Crystal  Space group  Case  Functional  Remark  Result
MgB2C2  Cmce  electrons  r²SCAN+SOC  The undoped crystal's own electrons and holes change the coefficient by 10 μV/K or more up to 10¹⁸ per cm³ at 900 K, and the second set's often at heavier doping and lower temperature too. Those values hang on the gap, and on giving electrons and holes the same relaxation time. r2SCAN usually makes a gap too narrow. HSE06 gives these bands a gap of 1.85 eV  max. power factor/τ (Seebeck magnitude ≥ 100 μV/K, T = 300 K) 18 ×10¹⁰ W/(m K² s)
AsNbSi  P4/nmm, #129  conduction-band electrons  r²SCAN+SOC  The undoped crystal's own electrons and holes change the coefficient by 10 μV/K or more up to 10²¹ per cm³ at 300 K, up to 10²¹ at 600 K and up to 10²¹ at 900 K, and the second set's often at heavier doping and lower temperature too. Those values, of which some even have their sign reversed, hang on the overlap, and on giving electrons and holes the same relaxation time. r2SCAN can close a real gap. HSE06 gives these bands no gap  peak thermoelectric power factor per relaxation time at 300 K 9.5 ×10¹⁰ W/(m K² s); peak thermoelectric power factor per relaxation time at 600 K 11 ×10¹⁰ W/(m K² s); peak thermoelectric power factor per relaxation time at 900 K 11 ×10¹⁰ W/(m K² s)
B2Cu2S3Se  C2, #5  holes  r²SCAN+SOC  -  max. power factor/τ (Seebeck magnitude ≥ 100 μV/K, T = 300 K) 11 ×10¹⁰ W/(m K² s)
Sr2ZnPN  P21/m  holes  r²SCAN+SOC  -  peak thermoelectric power factor per relaxation time at 300 K 9.3 ×10¹⁰ W/(m K² s); peak thermoelectric power factor per relaxation time at 600 K 22 ×10¹⁰ W/(m K² s); peak thermoelectric power factor per relaxation time at 900 K 30 ×10¹⁰ W/(m K² s)